Simulation summary

1. NiRh4Bi5 in Cmmm: r2SCAN+rVV10 ρ$_{calc}$ 12.02 g/cc, signed distance to the hull of all other phases (positive above) 194 meV atom⁻¹, energy of cohesion 4.09 eV/atom, total DOS at the Fermi energy 0.68 per eV per atom
2. MgCu2-type ZrFe$_2$, -1% biaxial strain in the (001) plane: PBEsol ρ$_{calc}$ 8.218 g/cc, average nearest-neighbor distance 2.563 Å, shortest Fe–X distance (X in the first shell) 2.421 Å, longest Fe bond length in the first coordination shell 2.447 Å, lattice strain Δd/d$_0$ of the (001) planes 1.081 % [measured: unstrained ZrFe2 (C15 Laves, Fd-3m): density 7614 kg/m³, or 7.614 g/cm³ (polycrystal, X-ray density)]
3. amorphous Sn76Mg24 oxide: r2SCAN+rVV10 (remark: a learned potential made the glass) density d 6.00 g/cc
4. amorphous Se$_{36}$Ge$_{28}$As$_{22}$Te$_{14}$: r2SCAN+rVV10 (remark: a learned potential made the glass) volumetric mass density 4.686 g/cc, tensile modulus 23.112 GPa, average coordination number 2.773, bond length (mean) 2.474 Å, formation energy E$_f$ -0.058 eV/atom
5. HfIn$_2$Tl in I-4m2: r²SCAN ρ$_{calc}$ 11.23 g/cc, average nearest-neighbor distance 3.022 Å, a-axis length 4.273 Å, c-axis lattice parameter 9.918 Å, ⟨d$_{NN}$⟩ (Tl site, 12-fold coordination) 3.189 Å
6. Cu$_6$TaNbS$_8$ in P-4m2: HSE06 ρ$_{calc}$ 4.37 g/cc, signed distance to the hull of all other phases (positive above) 0 meV atom⁻¹
7. V$_2$B$_2$O$_5$ in P-1: r2SCAN+U ρ$_{calc}$ 3.72 g/cc
8. AgPb$_2$Nb$_3$O$_{10}$ in P3m1: r²SCAN ρ$_{calc}$ 7.16 g/cc, energy of cohesion 5.80 eV/atom